First-principles data

With r²SCAN+rVV10, we obtain for IrLa₃Te₂ (Fddd) an enthalpy of formation of -1.50 eV per atom.
Calculations on RbGd2CuS4 (Cmcm) with r2SCAN meta-GGA yield a stiffness matrix element C44 of 26.2 GPa, a stiffness matrix element C55 of 31.6 GPa and a stiffness matrix element C66 of 42.8 GPa.
Calculations on MnAgNaBr₆ (P312) with r²SCAN+U+rVV10 yield a splitting between the top valence band and the next same-spin band of 0.00 eV.
With HSE06 hybrid DFT, we obtain for Al₂Cu₂IrPtTi₂ (P4̄m2) a computed E_gap of 0.00 eV.
Calculations on CuAgSe (Cmcm) with r²SCAN+SOC yield a valence-band spin splitting of 0.00 meV, a valence-band spin-splitting constant of 0.00 eV Å, a spin splitting ΔCB of 0.00 meV and a linear spin-splitting coefficient of the conduction band of 0.00 eV Å.
With r²SCAN+SOC, we obtain for p-type carriers in NaYB₄H₁₆ (Cmcm) a maximum PF/τ at room temperature of 13 ×10¹⁰ W/(m K² s), a maximum PF/τ at 600 K of 14 ×10¹⁰ W/(m K² s) and a maximum PF/τ at 900 K of 13 ×10¹⁰ W/(m K² s).
With r²SCAN+rVV10, we obtain for Fm-3m RbH(100) on I-43m Ca4Al6O13(100) a W_sep of 0.912 J/m², a minimum atom–atom distance between film and substrate of 1.69 Å and an interface dipole potential of 0.157 eV.
Calculations on WTlNaCl₆ (P3̄1c) with HSE06 hybrid DFT yield a largest absolute integrated magnetization in any W atomic sphere of 1.22 μ_B.
With r²SCAN+U, we obtain for CoNiAgF₆ (C2/c) an E above hull of 35 meV/atom and a volumetric mass density of 4.73 g/cc.
With HSE06 hybrid DFT, we obtain for SnAg₄Au (C2/m) a θD^el of 206.3 K.
Calculations on TiNa₂Si₄O₁₁ (I4/m) with r2SCAN meta-GGA yield a K0 of 65 GPa.
With r2SCAN meta-GGA, we obtain for MgCs₃H₅ (I4/mcm) a Cs root mean square displacement (1D RMSD) at 0 K of 0.054 Å, a Mg root mean square displacement (1D RMSD) at 0 K of 0.071 Å and a H root mean square displacement (1D RMSD) at 0 K of 0.182 Å.
Calculations on Li₄TeO₅ (P1̄) with r2SCAN meta-GGA yield a K0 of 83 GPa.
With HSE06 hybrid DFT, we obtain for a film of HgCdTe₂ (100) [zincblende (110)] on InGaSb₂ (100) [zincblende (110)], coincidence cell 3 (remark: not checked against measurements) a valence band offset (film relative to the substrate) of -0.61 eV and a conduction band offset (film relative to the substrate) of -0.27 eV.
With r²SCAN+rVV10, we obtain for Gd4Te3Se4 (C2/m) a magnitude of the Gd spin magnetic moment with spin-orbit coupling of 6.97 μ_B.
Calculations on Ge₂SSe₂Te (P3m1) with r²SCAN+rVV10 yield a frequency of the lowest Γ-point optical mode (negative values denote imaginary frequencies) of 23.72 cm-1.
With r2SCAN meta-GGA, we obtain for AgRu₃Fe₃ (C2/m) (remark: the magnetic order is undecided) a maximum atomic magnetic moment μ_max of 2.99 μ_B, a magnetisation μ0M of 1.02 T, an abs(P(EF)) of 24 % and a FM stabilisation energy against the most favourable competing order of -1 meV per magnetic atom.
Calculations on IrTiF₅ (R3̄) with r²SCAN+U (remark: the magnetic order is undecided) yield a net spin moment of 0.10 μB/atom.
With r2SCAN meta-GGA, we obtain for Co₂Ca₃O₇ (Cmc2₁) a V/N of 10.8 Å^3/atom.
Calculations on the (110) surface of V2WO6 (P42/mnm) (ending in 3 O over V4W2O6, from the bulk band edges) with r²SCAN+U yield a surface electron affinity (EA) of 5.12 eV.
Calculations on C12H14Br2N2Zn (C2/c) with r²SCAN+rVV10 yield an electric field gradient Vzz at N of -5.10 ×10²¹ V/m², an asymmetry parameter of the electric field gradient at N of 0.47, an absolute value of the nuclear quadrupole coupling constant of nitrogen of 2.52 MHz, a highest zero-field quadrupole resonance frequency of the N nuclei of 2.19 MHz, an electric field gradient Vzz at Zn of -2.59 ×10²¹ V/m² and an asymmetry parameter of the electric field gradient at Zn of 0.57.
With HSE12, we obtain for a TaRb₃Se₂Po₂(110) slab (Fmm2) (thickness t = 21.2 Å) a computed E_gap of 2.45 eV.
Calculations on SiN2 (Pa-3) with G0W0@r²SCAN yield a computed min. direct gap (G0W0, incl. SOC) of 7.88 eV and a computed G0W0+SOC direct–fundamental gap difference of 0.62 eV.
With r2SCAN meta-GGA, we obtain for Ir₄RuCo (Cmc2₁) an average partial charge on cobalt by Bader partitioning of 0.49 e, an average partial charge on ruthenium by Bader partitioning of 0.24 e and an average partial charge on iridium by Bader partitioning of -0.18 e.
Calculations on HgCaCs₂Cl₆ (Fm3̄m) with r²SCAN+rVV10 yield a highest zero-field quadrupole resonance frequency of the Cl nuclei of 9.35 MHz.
Calculations on the F–O complex (Fᵢ–Oᵢ) in 4H-SiC with HSE06 hybrid DFT yield a magnetic moment (q = +1) of 0 μ_B and a magnetic moment (q = -1) of 0 μ_B.
With the study of doping limits (r²SCAN, against HSE06's band edges), we obtain for ZnCd₂Se₃ (Cc) an n-type dopability limit below the conduction-band minimum (CBM) of -0.71 eV and a p-type doping limit relative to the valence band maximum of -0.22 eV.
With SevenNet-0 (machine-learned potential), we obtain for AlZn₂Ti₃ (P4/mmm) an enthalpy of formation of -0.35 eV per atom.
Calculations on Cu₃Sc₂ (Fdd2) with r2SCAN meta-GGA yield a N(EF) of 0.78 per eV per atom.
With rev-vdW-DF2, we obtain for W₃TaSe₈ (Imm2) (+1.5% uniaxial strain parallel to [100]) an electronic DOS in a window of about ±0.4 eV centered on the Fermi energy of 0.304 states/eV per atom, an energy difference ΔE with respect to the unstrained lattice of 2.274 meV/atom and a σ (uniaxial, tension positive) of 2.411 GPa.
Calculations on NbVW4Mo2 (P-4m2) with r2SCAN meta-GGA yield a stiffness matrix element C11 of 430 GPa, a stiffness matrix element C12 of 225 GPa, a stiffness matrix element C13 of 170 GPa, a stiffness matrix element C33 of 482 GPa, a stiffness matrix element C44 of 102 GPa and a stiffness matrix element C66 of 156 GPa.
Calculations on In₄Ba₇Ge₉ (Fmm2) with r2SCAN meta-GGA yield a Ba 5p orbital occupancy per atom of 6.0, an occupied Ba 5p band centre relative to EF of -13.94 eV, an In 5s orbital occupancy per atom of 1.2, an occupied In 5s band centre relative to EF of -5.79 eV, an In 5p orbital occupancy per atom of 2.3 and an occupied In 5p band centre relative to EF of -3.26 eV.